Calculated properties

RbSrIrCl6 (P312) was studied in r²SCAN+rVV10, where its average Rb Bader charge equals 0.88 e, its average Sr Bader charge equals 1.63 e, its average Ir Bader charge equals 1.07 e and its average Cl Bader charge equals -0.60 e.

HfZr2 (Cmcm) was studied in r2SCAN, where its average Hf Bader charge equals -0.40 e and its average Zr Bader charge equals 0.20 e.